Computed values

formula & space group & case & functional & result \\
\hline
BPSe4 & I-4 & - & LDA & lowest q = 0 optical phonon frequency ν$_{opt}$ (minus sign if imaginary) 72.48 cm-1 \\
Ti$_{5}$CuSb$_{2}$ & I4/mcm & (001) slab & r2SCAN & surface energy 1.61 J/m2 \\